DFT results

TiSnS3 (space group Pnma) / rev-vdW-DF2 / volume of the unit cell: 425.2 Å³ / number of formula units Z: 4 / volume per atom: 21.26 Å³
Ni2AgZn (space group P4/mmm) / DFT (r2SCAN) / volume of the unit cell (4 atoms): 50.52 Å³
orthorhombic V2Cr2Al5 (space group Immm, #71) / DFT-PBEsol / volume of the unit cell: 247.8 Å³ / number of atoms in the cell: 18 / volume per atom: 13.77 Å³
triclinic Pt5Ga (space group P-1, #2) / HSEsol / volume of the unit cell: 87.87 Å³ / number of atoms in the cell: 6
W4AlGeC2 (space group P-6m2) / DFT (r2SCAN) / volume of the unit cell (Z = 1): 106.3 Å³
K2GeBr6 (space group P21/c) / PET-OMat-S (machine-learned potential) / volume of the unit cell (Z = 2): 616.8 Å³
monoclinic LiMnIrH6 (space group Cm, #8) / DFT (r2SCAN) / volume of the unit cell: 144.2 Å³ / number of formula units Z: 2
tetragonal BaAuF (space group P4/nmm, #129) / DFT-PBE / volume of the unit cell: 151.3 Å³ / number of formula units Z: 2 / volume per atom: 25.22 Å³
tetragonal Ni5PbAs (space group P4/mmm, #123) / DFT (r2SCAN) / volume of the unit cell (Z = 1): 92.66 Å³
CrAs2Se6 (space group R3) / rev-vdW-DF2 / volume of the unit cell (hexagonal axes, Z = 3): 697.6 Å³
tetragonal WSiAs (space group P4/nmm, #129) / BLYP / volume of the unit cell (Z = 2): 99.99 Å³ / volume per atom: 16.66 Å³
cubic CuSi2 (space group Fm-3m, #225) / DFT (LDA) / volume of the unit cell: 172.8 Å³ / number of formula units Z: 4
orthorhombic CaLa11In8Ga12O48 (space group F222, #22) / r2SCANh / volume of the unit cell (320 atoms): 4310 Å³
O3-NaCoO2 (space group R-3m, #166) / DFT (r2SCAN) / volume of the unit cell (hexagonal axes): 111.3 Å³ / number of atoms in the cell: 12
Ca3YbVO5 (space group Cm) / r2SCAN+U / volume of the unit cell (20 atoms): 259.2 Å³
monoclinic Zr2TiV3N8 (space group Cm, #8) / PET-OMat-S (machine-learned potential) / volume of the unit cell: 280.6 Å³ / number of atoms in the cell: 28 / volume per atom: 10.02 Å³
MnGe2F6 (space group C2/c) / r2SCAN+U+rVV10 / volume of the unit cell (36 atoms): 563.0 Å³
tetragonal Cu2NiF6 (space group P42/mnm, #136) / PBE+U / volume of the unit cell (18 atoms): 210.4 Å³
cubic ordered ZnTe0.75Se0.25 (space group P-43m, #215) / DFT-PBEsol / volume of the unit cell: 212.2 Å³ / number of atoms in the cell: 8
tetragonal PdNi2Ga (space group P4/mmm, #123) / PET-OMat-S (machine-learned potential) / volume of the unit cell (4 atoms): 50.79 Å³ / volume per atom: 12.70 Å³
monoclinic MoWSi3C5 (space group Cm, #8) / DFT-PBEsol / volume of the unit cell (20 atoms): 227.6 Å³
tetragonal Nb4Ir3P8 (space group P-4m2, #115) / DFT-PBE / volume of the unit cell: 231.7 Å³ / number of formula units Z: 1
chalcopyrite CuAlS2 (space group I-42d, #122) / DFT (r2SCAN) / volume of the unit cell (16 atoms): 293.9 Å³ / volume per atom: 18.37 Å³
orthorhombic ordered W0.75Mo0.25N (space group Pmn21, #31) / DFT (LDA) / volume of the unit cell (16 atoms): 157.7 Å³ / volume per atom: 9.855 Å³